Pu2RbBr6 (space group P-31m) / r²SCAN+rVV10 shifted to the HSE06 gap / ordinary refractive index at 589 nm: 1.85 / refractive index n_c at 589 nm: 1.93
ThRb2F6 (space group P-62m), substitutional La impurity at the Th site (La_{Th}), in the growth that favours it most / r²SCAN with HSE06 band edges / defect formation enthalpy with the Fermi energy at midgap: -1.54 eV